DFT results

## HfSnN2 [P21/m]
r²SCAN results
volume of the conventional unit cell: 137.0 Å³
number of atoms in the cell: 8

## TcAlSi [Fdd2]
r²SCAN results
volume of the conventional unit cell: 319.7 Å³
number of formula units Z: 8
volume per atom: 13.32 Å³

## Ta5Mo [P-1]
PBEsol results
volume of the conventional unit cell (6 atoms): 103.2 Å³
volume per atom: 17.21 Å³

## Y2NiAg [Amm2]
r2SCAN+rVV10 results
volume of the conventional unit cell (Z = 2): 176.4 Å³